Measured properties

composition & method & conventional cell volume [Å³] \\
\hline
Co2MnGe (L21, Fm-3m, 16 atoms per cell, 298 K) & experiment & 189.4 \\